Computed values

Calculations on OsKH$_2$Br$_8$ in P$\bar{1}$ with r2SCAN+rVV10 shifted to the HSE06 gap yield a refractive index at long wavelengths of 2.22, an electronic permittivity of 4.94, a refractive index at 589 nm of 2.29, a birefringence at long wavelengths of 0.146, a birefringence at 589 nm of 0.204 and an onset of direct absorption at 1 per μm of 1.65 eV.
With DFT-HSE06, we obtain for Cu2NiPt in P4/mmm (remark: without LO-TO splitting) a highest zone-center phonon of 239 cm⁻¹.
With vdW-DF-C09, we obtain for C2INO in P-1 a hole mass (harmonic mean over directions) of 1.881 m_e.
Calculations on La$_4$Rh$_2$Au intermetallic in I$\bar{4}$2d with DFT-r2SCAN yield a formation energy of -0.75 eV per atom.
Calculations on the neodymium palladium arsenide NdPdAs in P6$_3$/mmc with DFT-r2SCAN yield an electron phonon coupling lambda of 0.30, a three lowest branches share of lambda of 24 %, a superconducting temperature without 4f moments of 0.00 K, a superconducting temperature anisotropic without 4f moments of 0.00 K, a Sommerfeld coefficient with phonon enhancement of 2.7 mJ/(K² mol of formula units) and a states of both spins at Fermi level of 0.30 per eV per atom.
Calculations on Hf$_2$VZn intermetallic in P4/mmm with DFT-r2SCAN yield an interband ε2 (3 eV) of 16 and an interband ε2 (5 eV) of 8.5.
Calculations on Ho5Ir4Si10 in P4/mbm with DFT-r2SCAN yield a plasma frequency of 2.91 eV, a rms Fermi velocity of 4.04 ×10⁵ m/s, a resistivity times mean free path of 25.2 ×10⁻¹⁶ Ω m², a lowest plasma frequency of 1.99 eV, a highest plasma frequency of 4.18 eV and a resistivity times mean free path along best axis of 13.0 ×10⁻¹⁶ Ω m².
Calculations on the cesium nickel oxide CsNiO$_2$ in Cmcm (ferromagnetic) with MS1 yield a magnetic moment of 0.25 μB per atom.
Calculations on the hafnium zirconium oxide Hf$_7$ZrO$_{16}$ in P$\bar{1}$ with DFT-r2SCAN yield a depth of the self-trapped hole's level of 1.36 eV and a hole self-trapping energy of 0.40 eV.
With r2SCAN+rVV10, we obtain for IrTlH$_2$Cl$_8$ in P$\bar{1}$ a mean Bader basin volume (Tl) of 19.0 Å³, a mean Bader basin volume (Ir) of 14.5 Å³, a mean Bader basin volume (H) of 2.6 Å³ and a mean Bader basin volume (Cl) of 28.9 Å³.
Calculations on MnFe$_3$ intermetallic in Pm$\bar{3}$n with DFT-r2SCAN yield a site moments (Mn) of -3.24 μB and a site moments (Fe) of 2.73 μB.
Calculations on electrons in MgCa$_2$SbN in P4/mmm with HSE06+SOC yield a highest power factor over relaxation time (with a coefficient of at least 100 microvolt per K, 600 K) of 4.6 ×10¹⁰ W/(m K² s) and a highest power factor over relaxation time (with a coefficient of at least 100 microvolt per K, 900 K) of 7.1 ×10¹⁰ W/(m K² s).
Calculations on Zr4BN3 in Pm-3m with LDA (VWN) yield a density of states within about 0.2 eV of the Fermi level of 0.331 states/eV per atom.
Calculations on amorphous Si$_{0.47}$B$_{0.29}$Al$_{0.16}$Ge$_{0.08}$O$_{1.775}$ with r2SCAN+rVV10 (remark: a learned potential made the glass) yield a harmonic heat capacity (500 K) of 0.975 J/(g K) and a harmonic heat capacity (600 K) of 1.04 J/(g K).
With HSE06+SOC, we obtain for electrons in SrMgSn in Pnma a highest power factor over relaxation time (300 K) of 11 ×10¹⁰ W/(m K² s), a highest power factor over relaxation time (600 K) of 33 ×10¹⁰ W/(m K² s) and a highest power factor over relaxation time (900 K) of 57 ×10¹⁰ W/(m K² s).
Calculations on ErSCl in Pmmn with r2SCAN+rVV10 and r2SCAN yield an electron Frohlich coupling of 2.32, an electron polaron binding of 79 meV, an electron polaron mass of 1.1 m_e and a mean longitudinal polar phonon of 33 meV.